DFT results

RbEuI3 (Cmcm)
functional: r²SCAN+rVV10
nearest neighbours (Eu–I): 3.19 Å
nearest neighbours (Rb–I): 3.62 Å

Li2SrSiO4 (P3121)
functional: r2SCAN
volume: 11 Å³/atom

CmTaO$_4$ (P2/c)
functional: r²SCAN shifted to the HSE06 gap
refractive index at long wavelengths: 2.08
electronic permittivity: 4.32
refractive index at 589 nm: 2.12
birefringence at long wavelengths: 0.116
birefringence at 589 nm: 0.127
Abbe number: 42

CoO$_2$F$_2$ (P2/c)
functional: r²SCAN+U+rVV10
formation energy: -1.4 eV/atom

Ce$_2$OSe$_2$ (Ibam)
functional: r2SCAN
formation energy: -2.8 eV/atom

YNiP (P63/mmc)
functional: r2SCAN
density of states within about 0.4 eV of the Fermi level: 0.442 states/eV per atom

wadeite-type K$_2$Si$_4$O$_9$
functional: r²SCAN+rVV10
cohesive energy: 6.03 eV per atom

Hf4AlC2Te (P-6m2)
functional: r2SCAN
shear modulus: 108 GPa
Young's modulus: 259 GPa
Poisson ratio: 0.20
density: 10.9 g/cm³
hydrostatic bulk modulus: 145 GPa
universal anisotropy index: 0.02

Cs$_2$SeOF$_4$ (Cmcm)
functional: r²SCAN shifted to the HSE06 gap
refractive index at long wavelengths: 1.60
electronic permittivity: 2.57
refractive index at 589 nm: 1.62
birefringence at long wavelengths: 0.059
birefringence at 589 nm: 0.064
Abbe number: 48

NaCu2LaAs2 (P-3m1), on the lattice of NaCu2LaP2
functional: TM
density of states within about 0.2 eV of the Fermi level: 0.160 states/eV per atom

GeSiCSn (Pmm2), (100) slab, film thickness 5.4 Å
functional: r²SCAN+SOC
density of states within about 0.2 eV of the Fermi level: 0.444 states/eV per atom

TaW5 (Cmmm), dilute Cu solute
functional: r2SCAN
heat of solution of Cu: 1.83 eV
heat of solution of Cu at saturation: 1.83 eV
change of volume by one atom of Cu: -4.6 Å³
excess of the heat at saturation over that from the element: 0.00 eV

ordered ZnTe$_{0.5}$S$_{0.5}$ (Cm), tellurium antisite on the zinc site (Te$_\text{Zn}$), site 2a: 0.23 0 0.75
functional: r²SCAN with HSE06 band edges
transition level above valence band (+2/+1): 0.07 eV
transition level below conduction band (+2/+1): 2.03 eV
transition level above valence band (+1/0): 0.74 eV
transition level below conduction band (+1/0): 1.36 eV
transition level above valence band (0/-1): 1.21 eV
transition level below conduction band (0/-1): 0.89 eV

ThCs$_2$I$_2$Br$_4$ (I4/mmm)
functional: r²SCAN+rVV10
electron density of states mass: 16 m_e
effective density of conduction states at 300 K: 1.7e+21 per cm³
distance to the next conduction band: 0.06 eV
hole mass: 1.5 m_e
hole density of states mass: 3.2 m_e
effective density of valence states at 300 K: 1.4e+20 per cm³

Zr$_2$N (P$\bar{3}$1m)
functional: r2SCAN
magnetic moment: 0.0 μB/atom

Ga$_2$AuAgTe$_2$Se$_2$ (C2), (001) slab
functional: r²SCAN+rVV10
surface energy: 0.3 J/m2